Computed values

- wurtzite MgS (P63mc), started as wurtzite: DFT-r2SCAN energy relative to the P3m1 structure -6.63 meV/atom